Simulation summary

Task: estimate the GGA-PBEsol result for FeS (No. 194).
Answer: unit cell volume 47.00 Å³ and number of atoms in the cell 4

Task: estimate the r²SCAN result for HfCuGe (No. 62).
Answer: unit cell volume 188.4 Å³ and number of formula units Z 4

Task: estimate the r²SCAN result for Pt$_{2}$In$_{3}$ (No. 164).
Answer: unit cell volume (5 atoms) 100.5 Å³

Q: What does DFT-LDA give for SrIn$_{2}$ (No. 191) (remark: doubtful: it relaxed to a cell whose proportions differ from the given one's by over 8%)?
A: The unit cell volume (3 atoms) is 83.68 Å³.